Calculated properties

## CsAlS<sub>2</sub> (#15)
DFT-PBEsol results
electron effective mass m*: 0.32 m_e

## Ag<sub>2</sub>CdGeTe<sub>2</sub>Se<sub>2</sub> (#5)
r²SCAN+rVV10 results
ΔE(VB1–VB2): 0.03 eV